formula	symmetry	system	method	remark	result	observed
lead palladium fluoride PbPdF4	I4/mcm	conduction electrons	r2SCAN + spin-orbit coupling	The undoped crystal's own electrons and holes change the coefficient by 10 μV/K or more up to 10¹⁸ per cm³ at 900 K, and the second set's often at heavier doping and lower temperature too. Those values hang on the gap, and on giving electrons and holes the same relaxation time. r2SCAN usually makes a gap too narrow. HSE06 gives these bands a gap of 2.87 eV	absolute Seebeck coefficient S(T = 300 K) at doping level N = 1e+18 cm⁻³ -512 μV K⁻¹; absolute Seebeck coefficient S(T = 300 K) at doping level N = 1e+19 cm⁻³ -316 μV K⁻¹; absolute Seebeck coefficient S(T = 300 K) at doping level N = 1e+20 cm⁻³ -140 μV K⁻¹; absolute Seebeck coefficient S(T = 300 K) at doping level N = 1e+21 cm⁻³ -56 μV K⁻¹	-
ordered In1.75Ga0.25O3	C2/c	O 1s	hybrid DFT (HSE06)	-	core-level binding energy referenced to the VBM 526.50 eV	-
Ga2AsSb	I-42d	Se substituting for As, 1 in 8	DFT (r2SCAN)	-	cell length a 5.944 angstrom; cell length c 11.80 angstrom; mean dopant–neighbour distance over the 4 closest atoms 2.586 angstrom; per-atom volume change ΔV/V_0 1.506 %	-
MgCu7S5Se3	P3m1	+1.5% isotropic strain within the (0001) plane	DFT (r2SCAN)	-	N(E) within ~0.4 eV of E_F 0.772 states/eV per atom; strain energy per atom 2.422 meV per atom; ⟨σ_∥⟩ (tension positive) 1.528 GPa	-
zirconium zinc nitride Zr4Zn2N	Fd-3m	-	DFT (r2SCAN)	-	bulk modulus B 136 GPa	-
Ba-Ag-In compound Ba3Ag3In	Cmcm	-	DFT (r2SCAN)	-	N(E_F) 0.70 per eV per atom	-
NaMnAs	P4/nmm	at 600 K	DFT (r2SCAN)	-	lattice contribution to the thermal conductivity 2.1 W m⁻¹ K⁻¹; isotopically pure lattice thermal conductivity 2.1 W m⁻¹ K⁻¹; phonon thermal conductivity κ_ph in grains of size 100 nm 1.7 W m⁻¹ K⁻¹; lattice thermal diffusivity 1.0 mm²/s; isochoric volumetric heat capacity 2.00 MJ/(m³ K); heat-capacity-weighted anharmonic linewidth-to-frequency ratio in percent 3.1	-
Ag4SnSe5	P1	no spin	optB86b-vdW	-	E_form -0.08 eV/atom	-
In3Ga4PAs6	Cm	-	DFT (PBEsol)	-	volume 24.6 Å³ per atom	-
V-Pd-Pt compound V2PdPt	Cmmm	-	DFT (r2SCAN)	-	ρλ along the worst axis 12.8 ×10⁻¹⁶ Ω m²	-
titanium telluride TiTe2	R-3m	-	r2SCAN+rVV10	-	total DOS at the Fermi energy calculated with SOC 0.43 per eV per atom	-
IrPd3Zn4	P4/mmm	-	MACE-MPA-0 (machine-learned potential)	-	softest optical mode frequency at q = 0 (negative if unstable) 64.18 cm⁻¹	-
Zr4C2BiSb	P-6m2	-	DFT (r2SCAN)	-	Zr 4d partial density of states at the Fermi level per eV per Zr atom 0.59; C 2p partial density of states at the Fermi level per eV per C atom 0.078; Bi 6s partial density of states at the Fermi level per eV per Bi atom 0.023; Bi 6p partial density of states at the Fermi level per eV per Bi atom 0.46; Sb 5s partial density of states at the Fermi level per eV per Sb atom 0.015; Sb 5p partial density of states at the Fermi level per eV per Sb atom 0.64	-
SnH2I2	C2/m	-	r2SCAN+rVV10	-	energy above the hull (EAH) 65 meV per atom; E_coh 2.46 eV/atom; density ρ 3.87 g/cm3; spin-orbit-corrected formation energy per atom -0.240 eV/atom	-
rubidium tantalum chloride Rb2TaCl6	Fm-3m	-	DFT (r2SCAN)	-	E_form -1.88 eV/atom	Rb2TaCl6 (phase not stated): formation enthalpy -1669 kJ/mol, or -1.922 eV/atom (single crystal, 298 K)
lithium chromium vanadium oxide LiCrV2O7	C2	-	r2SCAN + spin-orbit coupling	-	magnetocrystalline anisotropy constant 0.0016 MJ/m³; magnetocrystalline anisotropy (MCA) 0.0013 meV per magnetic atom; spin-only saturation magnetization μ₀M_s 0.27 T	-